Q: What does r2SCAN meta-GGA give for tetragonal BaNi2Ge2 in I4/mmm, tetragonal?
A: The cell volume (Z = 2) is 203.0 Å³ and the volume per atom is 20.30 Å³.

Task: estimate the r2SCAN+rVV10 result for orthorhombic MgCuAl in Imma, orthorhombic.
Answer: cell volume 185.6 Å³, number of atoms in the cell 12 and volume per atom 15.46 Å³

Task: estimate the DFT (PBE) result for MgZn4O5 in R-3m.
Answer: conventional cell volume (hexagonal axes) 302.4 Å³ and number of formula units Z 3

Task: estimate the PET-OMat-S (machine-learned potential) result for tetragonal YMn2Pb2 in I4/mmm, tetragonal (remark: not the ground state).
Answer: conventional cell volume (10 atoms) 235.7 Å³ and volume per atom 23.57 Å³

Q: What does r2SCAN meta-GGA give for rhombohedral BeZrO3 in R-3c, rhombohedral?
A: The volume of the conventional unit cell (hexagonal axes) is 319.2 Å³, the number of atoms in the cell is 30 and the volume per atom is 10.64 Å³.

Task: estimate the r2SCAN meta-GGA result for Ca3S2F4 in Pmc21.
Answer: cell volume 295.9 Å³ and number of formula units Z 2

Task: estimate the r2SCAN meta-GGA result for cubic Ba3Pt4Sn4 in I-43m, cubic.
Answer: unit cell volume (Z = 2) 603.2 Å³ and volume per atom 27.42 Å³

Task: estimate the r2SCAN meta-GGA result for tetragonal LaMg2Ru3Si3 in P4/nmm, tetragonal.
Answer: unit cell volume (Z = 2) 333.5 Å³ and volume per atom 18.53 Å³

Q: What does DFT-LDA give for Bi2Te3-type In2Te3 in R-3m?
A: The unit cell volume (hexagonal axes, 15 atoms) is 440.1 Å³ and the volume per atom is 29.34 Å³.

Q: What does rMS-RPBEl give for monoclinic HfZr2TiS2O6 in C2, monoclinic?
A: The volume of the conventional unit cell is 409.7 Å³ and the number of formula units Z is 2.

Task: estimate the r2SCAN+rVV10 result for rhombohedral ZnS in R3m, rhombohedral.
Answer: unit cell volume (hexagonal axes) 1857 Å³, number of atoms in the cell 96 and volume per atom 19.34 Å³

Task: estimate the DFT (PBEsol) result for WC-type NbN.
Answer: unit-cell volume 21.28 Å³ and number of atoms in the cell 2

Q: What does SCAN give for Ta7Ag in Im-3m?
A: The unit-cell volume (16 atoms) is 277.1 Å³.

Q: What does MACE-MPA-0+D3(BJ) (machine-learned potential) give for monoclinic Ce3HfO8 in C2/m, monoclinic?
A: The unit cell volume (Z = 2) is 304.5 Å³.

Task: estimate the DFT-LDA result for trigonal HgAsSb in P3m1, trigonal.
Answer: unit cell volume (Z = 1) 71.41 Å³

Q: What does DFT (PBEsol) give for rhombohedral Cs4MnNi3F12 in R-3m, rhombohedral?
A: The conventional cell volume (hexagonal axes, 60 atoms) is 955.0 Å³.

Task: estimate the r2SCAN meta-GGA result for Cu6Pd2Sn3 in C2/m.
Answer: unit cell volume 326.4 Å³ and number of formula units Z 2

Q: What does r2SCAN meta-GGA give for HfTaV2O8 in C2/m?
A: The unit cell volume (Z = 2) is 266.0 Å³ and the volume per atom is 11.08 Å³.

Q: What does DFT (PBEsol) give for rutile VO2 in P42/mnm, tetragonal?
A: The cell volume V is 58.40 Å³ and the number of formula units Z is 2.

Q: What does MACE-MPA-0+D3(BJ) (machine-learned potential) give for cubic Sr6Pb2SO in Fm-3m, cubic?
A: The volume of the unit cell is 1214 Å³ and the number of formula units Z is 4.

Task: estimate the rVV10 result for monoclinic I4BrCl in C2, monoclinic.
Answer: volume of the unit cell (24 atoms) 921.9 Å³

Task: estimate the PET-MAD-S 1.6 (machine-learned potential) result for scheelite-type LuVO4 in I41/a.
Answer: volume of the unit cell 271.4 Å³ and number of atoms in the cell 24

Task: estimate the HSE06 hybrid DFT result for ScZrSi2Sb2 in P4mm.
Answer: unit cell volume (6 atoms) 121.8 Å³

Q: What does DFT (PBEsol) give for tetragonal BaMn2Ge2 in I4/mmm, tetragonal?
A: The volume of the unit cell (10 atoms) is 201.6 Å³.